Calculated properties

We ran SevenNet-0 (machine-learned potential) on Sn4GeCSi10 (Cm, No. 8) and found that its cell volume (32 atoms) is 708.5 Å³ and its volume per atom is 22.14 Å³.
When VMn2O4 (Imma, No. 74) is calculated with r²SCAN+U, the unit cell volume (28 atoms) is 313.0 Å³.